First-principles data

Task: estimate the PBEsol+DMFT result for NiAs-type titanium arsenide (TiAs) in P6₃/mmc (under an applied pressure of 4 GPa).
Answer: Sommerfeld coefficient 4.828 mJ/(mol K²)